formula & symmetry & method & ΔHf [eV/atom] \\
\hline
Cu₃AsTe₃Se & R3m & r²SCAN & -0.08 \\
ReO2Cl3 & Pnnm & r2SCAN+rVV10 & -1.17 \\